{"compound": "SrSc2HfO6", "space_group": "R3", "method": "MACE-MPA-0 (machine-learned potential)", "cell volume V (hexagonal axes, Z = 3) [Å³]": 396.6, "volume per atom [Å³]": 13.22}